With r2SCAN, we obtain for CrB-type SrGe [Cmcm] a vibrational entropy (50 K) of 10.2 J/(mol K), a vibrational entropy (100 K) of 31.6 J/(mol K), a vibrational entropy (200 K) of 61.8 J/(mol K), a vibrational entropy (298 K) of 80.8 J/(mol K), a vibrational entropy (600 K) of 115.2 J/(mol K) and a vibrational entropy (1000 K) of 140.4 J/(mol K).
Calculations on TiCo5 [F-43m] with PBEsol+DMFT yield an electronic heat capacity coefficient γ of 89.16 mJ/(mol K²).
With r2SCAN, we obtain for Mg3Ga4Ge2 [P-62m] an energy above hull of 100 meV/atom, a cohesive energy of 2.77 eV/atom, a states at Fermi level of 0.33 per eV per atom, an unenhanced Sommerfeld coefficient of 7.11 mJ/(mol K²) and a density of 4.92 g/cm³.
Calculations on lanthanum oxytelluride (La2O2Te) [I4/mmm] with r2SCAN yield a vibrational entropy (50 K) of 20.0 J/(mol K), a vibrational entropy (100 K) of 56.5 J/(mol K), a vibrational entropy (200 K) of 115.0 J/(mol K), a vibrational entropy (298 K) of 157.5 J/(mol K), a vibrational entropy (600 K) of 239.0 J/(mol K) and a vibrational entropy (1000 K) of 301.5 J/(mol K).
With r2SCAN+U, we obtain for FeSc2VO6 [P1] a vibrational entropy (50 K) of 6 J/(mol K), a vibrational entropy (100 K) of 32 J/(mol K), a vibrational entropy (200 K) of 105 J/(mol K), a vibrational entropy (298 K) of 173 J/(mol K), a vibrational entropy (600 K) of 323 J/(mol K) and a vibrational entropy (1000 K) of 445 J/(mol K).
Calculations on Ca8RhBi2 [C2/m] with r2SCAN yield an energy above hull of 106 meV/atom, a cohesive energy of 2.94 eV/atom, a states at Fermi level of 0.38 per eV per atom, an unenhanced Sommerfeld coefficient of 9.9 mJ/(mol K²), a density of 3.94 g/cm³ and a formation energy with spin-orbit coupling of -0.502 eV/atom.
With PET-MAD, harmonic, at constant volume, on a structure that the potential relaxed and DFT didn't, we obtain for ordered Sn0.5Ge0.5O2 [Pbcn] a harmonic heat capacity at 298 K by a learned potential of 52.8 J/(mol K).
Calculations on BaGd2PdO5 [P4/mbm] with r2SCAN yield a vibrational entropy (50 K) of 20.7 J/(mol K), a vibrational entropy (100 K) of 72.0 J/(mol K), a vibrational entropy (200 K) of 164.7 J/(mol K), a vibrational entropy (298 K) of 235.8 J/(mol K), a vibrational entropy (600 K) of 378.0 J/(mol K) and a vibrational entropy (1000 K) of 488.7 J/(mol K).
With PBEsol+DMFT, we obtain for the (001) surface of Ta2Mn [I4/mmm] (4.8 Å film) an electronic heat capacity coefficient γ of 28.773 mJ/(mol K²).
With PBEsol+DMFT, we obtain for CoNi2Cu3Al6 [Pm] an electronic heat capacity coefficient γ of 11.59 mJ/(mol K²).
With PET-OMAD-S (machine-learned potential), we obtain for Ti6In2CN [Fm-3m] a mean linear thermal expansion coefficient at 300 K of 8.114 10⁻⁶/K, a mean Grüneisen parameter at 300 K of 1.480, a heat capacity at constant pressure at 300 K of 214.2 J/(mol K) and an entropy at 298.15 K of 250.0 J/(mol K).
Calculations on Cs3Mo4O4(PO4)3 [P1] with r2SCAN+U yield an isochoric heat capacity (50 K) of 125 J/(mol K), an isochoric heat capacity (100 K) of 221 J/(mol K), an isochoric heat capacity (200 K) of 367 J/(mol K), an isochoric heat capacity (298 K) of 460 J/(mol K), an isochoric heat capacity (600 K) of 580 J/(mol K) and an isochoric heat capacity (1000 K) of 621 J/(mol K).